tetragonal TbFe₂Ge₂ (#139) | r²SCAN+DMFT at 600 K with a fixed double counting (remark: 4f levels left out) | visible light transmittance of a 10 nm metal film (DMFT) 29 % | band gap in the paramagnetic state (DMFT optics) 0.0 eV | ∫σ_DMFT(ω)dω/∫σ_band(ω)dω for ħω below 0.5 eV 69 % | absorption coefficient at a wavelength of 5000 nm from dynamical mean-field theory 22.4 per μm | DMFT-calculated reflectivity R at λ = 5000 nm 79 % | solar absorptance αs of a planar surface (DMFT) 48.3 %